With DFT (r2SCAN), we obtain for Au2AgSb in Pmc21 an energy above the ground-state hull of 101 meV/atom, a cohesive energy (E_coh) of 3.03 eV atom⁻¹, an electronic density of states at the Fermi level N(EF) of 0.33 per eV per atom, a bare electronic specific heat coefficient γ of 3.12 mJ/(mol K²), a density of 12.94 g/cm^3 and a heat of formation with spin-orbit effects included of 0.038 eV atom⁻¹.

With DFT (r2SCAN), we obtain for Y5AgAu2 intermetallic in I4/mcm, tetragonal an energy above the ground-state hull of 65 meV/atom, a cohesive energy (E_coh) of 4.34 eV atom⁻¹, an electronic density of states at the Fermi level N(EF) of 0.91 per eV per atom, a bare electronic specific heat coefficient γ of 17.12 mJ/(mol K²), a density of 7.48 g/cm^3 and a heat of formation with spin-orbit effects included of -0.576 eV atom⁻¹.

With r2SCAN+rVV10, we obtain for K3Ce3TiS8 in R-3m an energy above the ground-state hull of 63 meV/atom, a cohesive energy (E_coh) of 4.99 eV atom⁻¹, an electronic density of states at the Fermi level N(EF) of 0.53 per eV per atom, a bare electronic specific heat coefficient γ of 18.8 mJ/(mol K²) and a density of 3.33 g/cm^3.

With DFT (r2SCAN), we obtain for ZrNiAuAl intermetallic in P-3m1, trigonal an energy above the ground-state hull of 33 meV/atom, a cohesive energy (E_coh) of 4.98 eV atom⁻¹, an electronic density of states at the Fermi level N(EF) of 0.47 per eV per atom, a bare electronic specific heat coefficient γ of 4.44 mJ/(mol K²), a density of 9.40 g/cm^3 and a heat of formation with spin-orbit effects included of -0.660 eV atom⁻¹.

Calculations on CaIrGa2Al2 intermetallic in Pmma, orthorhombic with DFT (r2SCAN) yield an energy above the ground-state hull of 113 meV/atom, a cohesive energy (E_coh) of 4.31 eV atom⁻¹, an electronic density of states at the Fermi level N(EF) of 0.21 per eV per atom, a bare electronic specific heat coefficient γ of 2.94 mJ/(mol K²), a density of 6.43 g/cm^3 and a heat of formation with spin-orbit effects included of -0.621 eV atom⁻¹.

Calculations on Y2Cu7 intermetallic in R-3m, rhombohedral with DFT (r2SCAN) yield an energy above the ground-state hull of 24 meV/atom, a cohesive energy (E_coh) of 4.13 eV atom⁻¹, an electronic density of states at the Fermi level N(EF) of 0.62 per eV per atom, a bare electronic specific heat coefficient γ of 13.23 mJ/(mol K²) and a density of 7.54 g/cm^3.

With DFT (r2SCAN), we obtain for Li2CrS3 (lithium chromium sulfide) in C2/c, monoclinic an energy above the ground-state hull of 116 meV/atom, a cohesive energy (E_coh) of 3.71 eV atom⁻¹, an electronic density of states at the Fermi level N(EF) of 0.24 per eV per atom, a bare electronic specific heat coefficient γ of 3.36 mJ/(mol K²) and a density of 2.84 g/cm^3.

With DFT (r2SCAN), we obtain for GdNiAl in P-62m an energy above the ground-state hull of 6 meV/atom, a cohesive energy (E_coh) of 4.63 eV atom⁻¹, an electronic density of states at the Fermi level N(EF) of 0.62 per eV per atom, a bare electronic specific heat coefficient γ of 4.35 mJ/(mol K²) and a density of 7.35 g/cm^3.